Calculations on double perovskite Ba₂O₆SbY with DFT-r2SCAN yield a total magnetic moment per atom of 0.00 Bohr magnetons per atom. Calculations on a (010)-oriented FeOTe surface (Pmma) (top layer Te, then FeO) with r2SCAN+rVV10 yield a workfunction of 4.95 eV. Calculations on FHO₃S (P2₁2₁2₁) with r2SCAN+rVV10 yield a conduction-band effective mass of 0.63 mₑ. With MACE-MPA-0 (machine-learned potential), we obtain for GaNNb₃ (Cmcm) (biaxially strained by -1.6% in the (001) plane) a strain energy Es of 7.875 meV per atom and an average of the two in-plane principal stresses (tension taken as positive) of -5.726 GPa.